LuBiO2Se [P21/m] | r2SCAN+D4 | magnetic moment: 0.00 μB per formula unit
manganese metagermanate [C2/m, No. 12] | r2SCAN+U | magnetic moment: 0.00 μB per formula unit
Ni2VTe6 [C2/m, No. 12] | rVV10 (remark: another spin order may be lower) | total spin moment: 1.81 μB/formula unit
Mg11Mn8Fe2Ge8VO40 [R-3m, No. 166] | r2SCAN+U (remark: the magnetic order is undecided) | net magnetic moment per f.u.: 11.00 μB
Ga7BiP8Se32 [I222, No. 23] | optB86b-vdW | net moment: 0.00 μB/formula unit
GaMn6ScGe5 [P-6m2, No. 187] | PBE (remark: other calculations of this phase find no net moment) | total magnetic moment: 11.17 μB per formula unit
BiCs3Te4 [Cmc21, No. 36] | PBE | magnetic moment per formula unit: 0.00 μB
TlBi4In6AlS18 [Pm] | HSE06+D3 | total magnetization: 0.00 μB per formula unit
Ba2CaNpO6 [P21/c] | r2SCAN | total magnetic moment: 1.0 μB/formula unit
SrPdIrO6 [P-31c] | r2SCAN | magnetic moment per formula unit: 0.00 μB
Zn3Li2SiSb4 [I-42m, No. 121] | PBEsol | total magnetization: 0.00 μB per formula unit
V2TiLi2S6 [C2/m, No. 12] | r2SCAN | net magnetic moment: 4.00 μB/formula unit
vanadium diselenide [R3m, No. 160] | r2SCAN (remark: other calculations of this phase find no net moment) | total spin moment: 1.00 μB per formula unit
GaY [Cmcm, No. 63] | PBE+D3 | total spin moment: 0.00 μB per formula unit
iron vanadate [Cmmm, No. 65] | PBEsol (remark: doubtful; other calculations of this phase find no net moment) | magnetic moment: 1.55 μB/formula unit
CrGaO3 [C2/c, No. 15] | r2SCAN+U | total spin moment: 0.00 μB/formula unit
Magnéli phase tetravanadium heptoxide | r2SCAN0 (remark: in its own antiferromagnetic order) | net moment per formula unit: 0.00 μB
Co3Fe2Ni2 [Cm, No. 8] | LDA (remark: another spin order may be lower) | net moment: 9.94 μB/formula unit
lanthanum cobaltite [Pnma, No. 62] | r2SCAN | net moment: 0.00 μB/formula unit
NiCo2Fe2 [I4mm, No. 107] | LDA (remark: another spin order may be lower) | total magnetic moment: 8.88 μB/formula unit
Sn2SbTe [R3m, No. 160] | r2SCAN+rVV10 | total magnetization: 0.00 μB per formula unit
CdLiNa2F6 [P21/c, No. 14] | r2SCAN | net moment per formula unit: 1.0 μB
FeCu2I4 [I-42m, No. 121] | r2SCAN+rVV10 | total spin moment per formula unit: 0.00 μB
ZnCu5O8 [I-4m2, No. 119] | r2SCAN+U | total magnetization: 0.00 μB per formula unit
Sc2PdTe2 [I4/mmm, No. 139] | r2SCAN+rVV10 | magnetic moment: 0.00 μB per formula unit
PdPtCo3 [R3m, No. 160] | r2SCAN (remark: another spin order may be lower) | total spin moment per formula unit: 6.36 μB
VTaHf5C3 [P3m1, No. 156] | r2SCAN (remark: another spin order may be lower) | magnetic moment per formula unit: 1.84 μB
Heusler Mn2VAl [Fm-3m] | PBE0 | net magnetic moment per f.u.: 4.78 μB
NiPtCoFe [Pmmm, No. 47] | PBE | magnetic moment: 5.5 μB per formula unit
FeCuPb2O3S [P4/nmm, No. 129] | r2SCAN (remark: another spin order may be lower) | total magnetization: 4.79 μB per formula unit
ilmenite-type magnesium metagermanate | r2SCAN | net magnetic moment per f.u.: 0.00 μB
Co4La2AsP3 [Amm2, No. 38] | PBEsol+SOC (remark: another spin order may be lower) | total magnetic moment: 2.46 μB per formula unit